Calculated properties

With phonons alone in PBEsol, at 300 K, we obtain for NaLiAu4 (F-43m) an electron mean free path at 300 K of 13.4 nm. With VASP (PBEsol), we obtain for magnesium-doped GaP with a dopant concentration of 10^18.1 cm⁻³, annealed at 500 °C after growth at 1000 °C, an anion share of 0 and a hydrogen partial pressure of 10^−2 bar a log₁₀ of the concentration of compensating charges in cm⁻³ of 13.29 and a solute supersaturation Δμ of -0.327 eV. Calculations on hexagonal LiZnGe (P63mc) with PBEsol yield an E_form of -0.21 eV atom⁻¹. Calculations on hexagonal cadmium selenide (CdSe) (P63/mmc) with HSEsol yield a theoretical band gap of 0.66 eV. Measurements on CdSe (α, P63mc) find a band gap of 1.74 eV (298 K). With PBEsol, we obtain for inverse perovskite lithium barium fluoride (at 8 GPa) a minimum optical phonon frequency ω_min at the Γ point (imaginary modes negative) of 171.9 1/cm, a Tr(κL)/3 at 300 K of 5.288 W/(m·K) and a directionally averaged lattice thermal conductivity at 300 K without isotope scattering of 5.310 W/(m·K). With r2SCAN, we obtain for tetragonal CdAlBO4 (I-4) a volume of 11.3 Å³/atom. Calculations on Ti2AlC MAX phase (P63/mmc) with PBEsol yield a phonon-induced electrical resistivity parallel to the basal plane at 300 K of 8.476 μΩ cm, a phonon-limited resistivity along the c axis at 300 K of 33.43 μΩ cm, a λ of 0.153 and an average distance an electron travels between collisions at 300 K of 15.83 nm. Experiment gives Ti2AlC (P63/mmc) a resistivity of 22.6 μΩ cm (298 K, electrical conductivity). Calculations on TiBeAs (I4/mmm) with r2SCAN yield an incompressibility of 133 GPa. With PBEsol with the coupling to phonons, we obtain for Lu4RuOs (Cmmm) a linear specific heat coefficient of 6.17 mJ/(mol K²). Calculations on tetragonal Cd4TlP3 (P4/mmm) (temperature: 300) with PET-OMAD, anharmonic (SCPH), static frequency at 300 K (on a structure that the potential relaxed and DFT didn't) yield a static-limit frequency of the softest q = 0 optical phonon at 300 K from SCPH with a machine-learned force field of 14 1/cm. With r2SCAN+U+rVV10, we obtain for KF (Fm-3m) a theoretical Eg^dir of 6.92 eV. Experiment gives it a band gap of 11.0 eV. Calculations on rhombohedral Cu3BS3 (R-3) with HSE06 yield an E_form of -0.33 eV atom⁻¹. Calculations on cubic LaYMn4 (F-43m) with r2SCAN yield a net magnetic moment μ of 0.00 μB/atom. Calculations on NaCl-type lutetium bismuthide with r2SCAN yield a net magnetic moment μ of 0.00 μB/atom. Calculations on rhombohedral Ba2PI (R-3m) with LDA yield an effective mass of electrons of 0.40 mₑ. With r2SCAN, we obtain for hexagonal IrPt2B2 (P63/mmc) a modulus of elasticity in shear of 73 GPa and a Young modulus of 201 GPa.